First-principles data

Cu3Al2RhO6 (C2/m) by HSEsol (remark: doubtful: it includes the strain energy of another functional's geometry) -> energy of mixing from CuRhO2 and CuAlO2 in the R-3m structure -11.35 meV/atom